DFT results

Crystal; Symmetry; Functional; Remark; Result
Ba2YUO6; I4/m; r2SCAN+U; -; "shortest U–O bond length 2.16 Å; shortest Y–O bond length 2.25 Å; shortest Ba–O bond length 2.79 Å"
CoNi4Pd3; I4/mmm; DFT-r2SCAN; -; "shortest Co–Ni bond length 2.53 Å; shortest Ni–Pd bond length 2.53 Å"
Zn5AlV5O17(CO4); P1; r2SCANh; -; net magnetic moment μ 0.0 μB per atom
Na4Mn2Sc3RhO10; Cm; DFT-r2SCAN; -; "shear modulus of elasticity 71 GPa; Young modulus 179 GPa"
CoGeF6; R-3; r2SCAN+U; -; "F 2p orbital occupancy per atom 5.6; DOS-weighted average of E − E_VBM over occupied F 2p states -3.90 eV"
NbRh3Ga2; P4/mmm; PET-OMat-S (machine-learned potential); -; lowest Γ-point phonon frequency excluding acoustic modes (imaginary reported as negative) 89.37 1/cm
InTe2; Cmcm; r2SCAN+rVV10; elastically unstable; "elastic stiffness constant C11 72.1 GPa; elastic stiffness constant C12 30.7 GPa; elastic stiffness constant C13 23.8 GPa; elastic stiffness constant C22 44.4 GPa; elastic stiffness constant C23 41.0 GPa; elastic stiffness constant C33 113 GPa"
Tl2LaYS4; P2/m; DFT-HSE06; -; "calculated lowest direct bandgap 2.49 eV; calculated SOC-corrected band gap 2.09 eV; calculated spin-orbit-corrected direct band-gap energy 2.48 eV"